| crystal | symmetry | method | frequency of the softest optical mode at the Brillouin-zone center [cm-1] | highest zone-centre vibrational frequency including the LO shift [cm-1] | average frequency of the IR-active modes [cm-1] |
|---|---|---|---|---|---|
| monoclinic LaICl2 | P21/m, monoclinic | r2SCAN+rVV10 | 71 | 256 | 128 |